[r2SCAN+rVV10] Ca2GeO4(010) with a TaN(11-20) [P-6m2] overlayer (remark: this method failed a lab check: work of separation): work per unit area to separate the interface into two free surfaces = 2.01 J/m2
[r2SCAN+rVV10] Ca2ZnN2(001) with an YN(100) overlayer, coincidence cell 2: work per unit area to separate the interface into two free surfaces = 1.67 J/m2, shortest film–substrate distance = 2.31 angstrom, interfacial dipole shift = 1.95 eV
[r2SCAN+rVV10] KHoS2(10-14) with a SrPd5(10-10) overlayer (remark: this method failed a lab check: work of separation): work per unit area to separate the interface into two free surfaces = 1.27 J/m2
[r2SCAN+rVV10] P63/mmc MnAs(10-11) on P-3m1 HfS2(0001) (remark: this method failed a lab check: work of separation): work per unit area to separate the interface into two free surfaces = 1.03 J/m2
[r2SCAN+rVV10] Fm-3m Ag(111) on F-43m ErNiSb(110) (remark: this method failed a lab check: work of separation): work per unit area to separate the interface into two free surfaces = 1.84 J/m2
[r2SCAN+rVV10] BeSiN2(100) with a Pt(111) overlayer (remark: this method failed a lab check: work of separation): work per unit area to separate the interface into two free surfaces = 3.14 J/m2
[r2SCAN+rVV10] Bi2MgO6(100) with an In2O3(100) overlayer: work per unit area to separate the interface into two free surfaces = 1.35 J/m2, shortest film–substrate distance = 2.01 angstrom, interfacial dipole shift = -0.55 eV
[r2SCAN+rVV10] V2B3(111) with a ScAl3(100) overlayer: work per unit area to separate the interface into two free surfaces = 2.96 J/m2, shortest film–substrate distance = 2.08 angstrom, Φ(film) − Φ(substrate) = -0.39 eV
[r2SCAN+rVV10] cubic ZrO2(111) with an YH2(111) overlayer (remark: this method failed a lab check: work of separation): work per unit area to separate the interface into two free surfaces = 1.97 J/m2
[r2SCAN+rVV10] P63/mmc Mg(10-10) on P42/mnm IrO2(110): work per unit area to separate the interface into two free surfaces = 3.57 J/m2, shortest film–substrate distance = 1.93 angstrom, Φ(film) − Φ(substrate) = -2.39 eV
[r2SCAN+rVV10] cubic HfO2(111) with a SrSn2As2(0001) overlayer (remark: this method failed a lab check: work of separation): work per unit area to separate the interface into two free surfaces = 0.311 J/m2
[r2SCAN+rVV10] Im-3m Mo(110) on Fm-3m Ar(111), fit 2 (remark: this method failed a lab check: work of separation): work per unit area to separate the interface into two free surfaces = 0.177 J/m2
[r2SCAN+rVV10] Sb(0001) in contact with Ta-terminated TaN(0001) (ε-TaN structure): reversible work per unit area to separate the interface into two free surfaces = 3.21 J/m2, work of adhesion (lesser of the work of separation and twice the metal surface energy) = 0.601 J/m2, contact angle (CA) = 0 deg, metal–substrate distance = 1.85 angstrom
[r2SCAN+rVV10] Cs2HgO2(001) with a hexagonal BN(0001) overlayer: work per unit area to separate the interface into two free surfaces = 0.254 J/m2, shortest film–substrate distance = 3.41 angstrom, interfacial dipole shift = 0.231 eV
[r2SCAN+rVV10] Fd-3m C(110) on F-43m BN(110): work per unit area to separate the interface into two free surfaces = 7.44 J/m2, shortest film–substrate distance = 1.53 angstrom
[r2SCAN+rVV10] RuAs2(010) with a CuBS2(110) overlayer: work per unit area to separate the interface into two free surfaces = 0.58 J/m2, shortest film–substrate distance = 2.13 angstrom, interfacial dipole shift = -0.39 eV